[r2SCAN] ZrAgSn [Pnma]: EFG Vzz (Zr) = -9.44 ×10²¹ V/m², EFG asymmetry (Zr) = 0.04, abs(CQ) for Zr = 40.2 MHz, highest NQR transition frequency for Zr = 12.0 MHz, EFG Vzz (Ag) = 2.21 ×10²¹ V/m², EFG asymmetry (Ag) = 0.75
[r2SCAN] 3R-CuRhO2: EFG Vzz (Cu) = -7.88 ×10²¹ V/m², EFG asymmetry (Cu) = 0.00, abs(CQ) for Cu = 41.9 MHz, highest NQR transition frequency for Cu = 21.0 MHz, EFG Vzz (Rh) = 0.65 ×10²¹ V/m², EFG asymmetry (Rh) = 0.00
[r2SCAN] rhombohedral Sc4Ni2RhZn [R-3m]: EFG Vzz (Zn) = 0.18 ×10²¹ V/m², EFG asymmetry (Zn) = 0.00, abs(CQ) for Zn = 0.521 MHz, highest NQR transition frequency for Zn = 0.156 MHz
[r2SCAN] monoclinic BaFeN2 [C2/c]: EFG Vzz (Ba) = 10.9 ×10²¹ V/m², EFG asymmetry (Ba) = 0.54, abs(CQ) for Ba = 62.1 MHz, highest NQR transition frequency for Ba = 32.5 MHz, EFG Vzz (Fe) = -2.29 ×10²¹ V/m², EFG asymmetry (Fe) = 0.13
[r2SCAN+rVV10] triclinic C16H24B2P2 [P-1]: EFG Vzz (B) = 1.04 ×10²¹ V/m², EFG asymmetry (B) = 0.07, abs(CQ) for B = 1.02 MHz, highest NQR transition frequency for B = 0.510 MHz, EFG Vzz (P) = -8.18 ×10²¹ V/m², EFG asymmetry (P) = 0.05
[r2SCAN] TiRh2Cu [P4/mmm]: EFG Vzz (Cu) = -2.26 ×10²¹ V/m², EFG asymmetry (Cu) = 0.00, abs(CQ) for Cu = 12.0 MHz, highest NQR transition frequency for Cu = 6.02 MHz
[r2SCAN] orthorhombic La2Zn3Si [Fmmm]: EFG Vzz (Si) = -0.72 ×10²¹ V/m², EFG asymmetry (Si) = 0.29
[r2SCAN] orthorhombic ScAgGa4 [Immm]: EFG Vzz (Sc) = -0.44 ×10²¹ V/m², EFG asymmetry (Sc) = 0.26, abs(CQ) for Sc = 2.32 MHz, highest NQR transition frequency for Sc = 0.494 MHz, EFG Vzz (Ag) = -3.69 ×10²¹ V/m², EFG asymmetry (Ag) = 0.44
[r2SCAN] tetragonal ScFeRuSi2 [I-4m2]: EFG Vzz (Ru) = 2.22 ×10²¹ V/m², EFG asymmetry (Ru) = 0.16, abs(CQ) for Ru = 24.7 MHz, highest NQR transition frequency for Ru = 7.38 MHz, EFG Vzz (Si) = -0.53 ×10²¹ V/m², EFG asymmetry (Si) = 0.08
[r2SCAN] strontium bromapatite (Sr5(PO4)3Br): EFG Vzz (P) = 0.71 ×10²¹ V/m², EFG asymmetry (P) = 0.29, EFG Vzz (Br) = 4.36 ×10²¹ V/m², EFG asymmetry (Br) = 0.00, abs(CQ) for Br = 32.6 MHz, highest NQR transition frequency for Br = 16.3 MHz
[r2SCAN] orthorhombic Lu5Re2C7 [Cmmm]: EFG Vzz (Re) = -43.7 ×10²¹ V/m², EFG asymmetry (Re) = 0.70, abs(CQ) for Re = 2049 MHz, highest NQR transition frequency for Re = 569 MHz
[r2SCAN+rVV10] K6MoBr12 [R-3]: EFG Vzz (K) = -1.87 ×10²¹ V/m², EFG asymmetry (K) = 0.91, abs(CQ) for K = 2.72 MHz, highest NQR transition frequency for K = 1.54 MHz, EFG Vzz (Mo) = 1.36 ×10²¹ V/m², EFG asymmetry (Mo) = 0.00
[r2SCAN] ScHf5Ru4 [P4/mmm]: EFG Vzz (Sc) = 1.95 ×10²¹ V/m², EFG asymmetry (Sc) = 0.00, abs(CQ) for Sc = 10.4 MHz, highest NQR transition frequency for Sc = 2.22 MHz
[r2SCAN+rVV10] monoclinic GaUBr6 [C2/m]: EFG Vzz (Ga) = 1.40 ×10²¹ V/m², EFG asymmetry (Ga) = 0.79, abs(CQ) for Ga = 5.78 MHz, highest NQR transition frequency for Ga = 3.18 MHz
[r2SCAN] cubic Sc4PdIn12 [Im-3m]: EFG Vzz (Sc) = 1.79 ×10²¹ V/m², EFG asymmetry (Sc) = 0.00, abs(CQ) for Sc = 9.51 MHz, highest NQR transition frequency for Sc = 2.04 MHz, EFG Vzz (Pd) = 0.00 ×10²¹ V/m²
[r2SCAN] tetragonal Cs2RbGa9 [I-4m2]: EFG Vzz (Cs) = -7.65 ×10²¹ V/m², EFG asymmetry (Cs) = 0.05, abs(CQ) for Cs = 0.635 MHz, highest NQR transition frequency for Cs = 0.136 MHz, EFG Vzz (Rb) = -3.58 ×10²¹ V/m², EFG asymmetry (Rb) = 0.00
[r2SCAN] Y2RhIrGe2 [Pmc21]: EFG Vzz (Rh) = 5.10 ×10²¹ V/m², EFG asymmetry (Rh) = 0.62
[r2SCAN] L12 HfAl3 [Pm-3m]: EFG Vzz (Hf) = 0.00 ×10²¹ V/m², EFG Vzz (Al) = 2.22 ×10²¹ V/m², EFG asymmetry (Al) = 0.00, abs(CQ) for Al = 7.88 MHz, highest NQR transition frequency for Al = 2.36 MHz
[r2SCAN] tetragonal MgRh2Ge [P4/mmm]: EFG Vzz (Ge) = 3.51 ×10²¹ V/m², EFG asymmetry (Ge) = 0.00, abs(CQ) for Ge = 16.7 MHz, highest NQR transition frequency for Ge = 2.78 MHz
[r2SCAN+U] LiPbMnO4 [Imma]: EFG Vzz (Mn) = 2.26 ×10²¹ V/m², EFG asymmetry (Mn) = 0.35, abs(CQ) for Mn = 18.0 MHz, highest NQR transition frequency for Mn = 5.29 MHz
[r2SCAN] rhombohedral Ba2Pd5Au12 [R-3m]: EFG Vzz (Ba) = 5.00 ×10²¹ V/m², EFG asymmetry (Ba) = 0.00, abs(CQ) for Ba = 28.5 MHz, highest NQR transition frequency for Ba = 14.3 MHz
[r2SCAN] cubic Hf6Pd7Al16 [Fm-3m]: EFG Vzz (Hf) = 9.37 ×10²¹ V/m², EFG asymmetry (Hf) = 0.00, abs(CQ) for Hf = 764 MHz, highest NQR transition frequency for Hf = 164 MHz
[r2SCAN] AgZn3(CO3)4 [C2]: EFG Vzz (Ag) = -11.3 ×10²¹ V/m², EFG asymmetry (Ag) = 0.42
[r2SCAN+rVV10] orthorhombic RbKP3 [Fmmm]: EFG Vzz (Rb) = 2.73 ×10²¹ V/m², EFG asymmetry (Rb) = 0.75, abs(CQ) for Rb = 8.81 MHz, highest NQR transition frequency for Rb = 4.81 MHz, EFG Vzz (K) = 1.36 ×10²¹ V/m², EFG asymmetry (K) = 0.45
[r2SCAN] triclinic MgAu5In4 [P1]: EFG Vzz (Mg) = 1.70 ×10²¹ V/m², EFG asymmetry (Mg) = 0.46, abs(CQ) for Mg = 8.16 MHz, highest NQR transition frequency for Mg = 2.36 MHz
[r2SCAN] orthorhombic Ti3VZn2 [Cmmm]: EFG Vzz (V) = 2.01 ×10²¹ V/m², EFG asymmetry (V) = 0.01, abs(CQ) for V = 2.53 MHz, highest NQR transition frequency for V = 0.542 MHz
[r2SCAN] hexagonal NiAlAm3S7 [P63]: EFG Vzz (Ni) = 1.44 ×10²¹ V/m², EFG asymmetry (Ni) = 0.00, abs(CQ) for Ni = 5.63 MHz, highest NQR transition frequency for Ni = 2.82 MHz, EFG Vzz (Al) = 0.24 ×10²¹ V/m², EFG asymmetry (Al) = 0.00
[r2SCAN] tetragonal V2FeCoIr2Al2 [P-4m2]: EFG Vzz (V) = 0.59 ×10²¹ V/m², EFG asymmetry (V) = 0.10, abs(CQ) for V = 0.740 MHz, highest NQR transition frequency for V = 0.158 MHz, EFG Vzz (Fe) = -2.00 ×10²¹ V/m², EFG asymmetry (Fe) = 0.00
[r2SCAN+U] monoclinic Na2YPuO4 [P2/m]: EFG Vzz (Y) = 6.20 ×10²¹ V/m², EFG asymmetry (Y) = 0.17
[r2SCAN] tetragonal Sr2Ir4InSn3 [P-4m2]: EFG Vzz (Sr) = 2.06 ×10²¹ V/m², EFG asymmetry (Sr) = 0.08, abs(CQ) for Sr = 15.2 MHz, highest NQR transition frequency for Sr = 2.54 MHz, EFG Vzz (In) = -2.08 ×10²¹ V/m², EFG asymmetry (In) = 0.00
[r2SCAN+rVV10] orthorhombic NaSn(HPO4)F [Pnma]: EFG Vzz (Na) = -0.78 ×10²¹ V/m², EFG asymmetry (Na) = 0.99, abs(CQ) for Na = 1.95 MHz, highest NQR transition frequency for Na = 1.12 MHz, EFG Vzz (Sn) = -27.6 ×10²¹ V/m², EFG asymmetry (Sn) = 0.03
[r2SCAN] Li2CmMo4PoO16 [P-4]: EFG Vzz (Li) = -0.014 ×10²¹ V/m², EFG asymmetry (Li) = 0.48, abs(CQ) for Li = 0.013 MHz, highest NQR transition frequency for Li = 0.007 MHz, EFG Vzz (Po) = 28.6 ×10²¹ V/m², EFG asymmetry (Po) = 0.21